First-principles data

compound  symmetry  functional  result
VHfI6  P-31m  r2SCAN+D4  largest atomic magnetic moment 2.53 μ_B; μ_0M_s 0.00 T; ferromagnetic stabilization energy relative to the lowest competing magnetic order -32.2 meV per magnetic atom
AlInZnS4  I-4  r2SCAN meta-GGA  zinc 3d occupation number per atom 10; centroid of the occupied Zn 3d PDOS (E_VBM = 0) -5.75 eV; indium 5s occupation number per atom 0.9; centroid of the occupied In 5s PDOS (E_VBM = 0) -5.86 eV; indium 5p occupation number per atom 1.5; aluminum 3p occupation number per atom 1.6